First-principles data

We ran r²SCAN on SrFeOS in No. 11 and found that its field gradient Vzz (O) is -3.45 ×10²¹ V/m², its field gradient's asymmetry (O) is 0.72, its quadrupole coupling size (O) is 2.14 MHz, its highest NQR line (O) is 0.592 MHz, its field gradient Vzz (S) is 4.39 ×10²¹ V/m² and its field gradient's asymmetry (S) is 0.32.

We ran r²SCAN on Li2LaCeO2Se2 in No. 99 and found that its field gradient Vzz (Li) is -0.026 ×10²¹ V/m², its field gradient's asymmetry (Li) is 0.46, its quadrupole coupling size (Li) is 0.025 MHz, its highest NQR line (Li) is 0.013 MHz, its field gradient Vzz (La) is 9.43 ×10²¹ V/m² and its field gradient's asymmetry (La) is 0.04.

When C24H35I2NO5 in No. 1 is calculated with r²SCAN+rVV10, the field gradient Vzz (N) is 0.66 ×10²¹ V/m², the field gradient's asymmetry (N) is 0.17, the quadrupole coupling size (N) is 0.328 MHz and the highest NQR line (N) is 0.260 MHz.

When Ru(HF2)F3 in C2/c is calculated with r²SCAN+rVV10, the field gradient Vzz (Ru) is 3.21 ×10²¹ V/m², the field gradient's asymmetry (Ru) is 0.91, the quadrupole coupling size (Ru) is 35.7 MHz, the highest NQR line (Ru) is 9.57 MHz, the field gradient Vzz (H) is 0.86 ×10²¹ V/m² and the field gradient's asymmetry (H) is 0.33.

When AgMnOSe in P4/nmm is calculated with r²SCAN, the field gradient Vzz (O) is -6.70 ×10²¹ V/m², the field gradient's asymmetry (O) is 0.00, the quadrupole coupling size (O) is 4.15 MHz, the highest NQR line (O) is 1.24 MHz, the field gradient Vzz (Se) is 0.76 ×10²¹ V/m² and the field gradient's asymmetry (Se) is 0.00.

We ran r²SCAN on Y3Zn3Sn2 in No. 63 and found that its field gradient Vzz (Sn) is 7.07 ×10²¹ V/m² and its field gradient's asymmetry (Sn) is 0.20.

When Ti4C3P in P63/mmc is calculated with r²SCAN, the field gradient Vzz (P) is -3.59 ×10²¹ V/m² and the field gradient's asymmetry (P) is 0.00.

We ran r²SCAN+U+rVV10 on K2LiCoCl6 in No. 164 and found that its field gradient Vzz (K) is 0.92 ×10²¹ V/m², its field gradient's asymmetry (K) is 0.00, its quadrupole coupling size (K) is 1.34 MHz, its highest NQR line (K) is 0.669 MHz, its field gradient Vzz (Li) is 0.031 ×10²¹ V/m² and its field gradient's asymmetry (Li) is 0.00.